Simulation summary

Within DFT-HSE06, an antimony atom occupying a hafnium site (SbHf) in a-O0.6667Hf0.1667Si0.1667 (remark: this method failed its lab check; a learned potential made the glass) is found to have a standard deviation of the thermodynamic transition level ε(+1/0) with respect to the VBM, over sites of 0.25 eV, a standard deviation of the thermodynamic transition level ε(0/-1) with respect to the VBM, over sites of 0.29 eV and a standard deviation of the thermodynamic transition level ε(+1/-1) with respect to the VBM, over sites of 0.25 eV.
Interstitial F in amorphous Sc2O3 was studied in DFT-HSE06 (remark: this method failed its lab check; a learned potential made the glass), where its standard deviation of the thermodynamic transition level ε(0/-1) with respect to the VBM, over sites equals 0.21 eV.
Co on Ge's site in amorphous GeO2 was studied in DFT-HSE06 (remark: this method failed its lab check; a learned potential made the glass), where its standard deviation of the thermodynamic transition level ε(+1/0) with respect to the VBM, over sites equals 0.46 eV, its standard deviation of the thermodynamic transition level ε(0/-1) with respect to the VBM, over sites equals 0.15 eV and its standard deviation of the thermodynamic transition level ε(-1/-2) with respect to the VBM, over sites equals 0.41 eV.
A niobium atom occupying an aluminum site (NbAl) in a-O0.6364Zr0.1818Al0.1818 was studied in DFT-HSE06 (remark: this method failed its lab check; a learned potential made the glass), where its standard deviation of the thermodynamic transition level ε(+2/+1) with respect to the VBM, over sites equals 0.31 eV, its standard deviation of the thermodynamic transition level ε(+1/0) with respect to the VBM, over sites equals 0.34 eV, its standard deviation of the thermodynamic transition level ε(0/-1) with respect to the VBM, over sites equals 0.35 eV and its standard deviation of the thermodynamic transition level ε(+1/-1) with respect to the VBM, over sites equals 0.22 eV.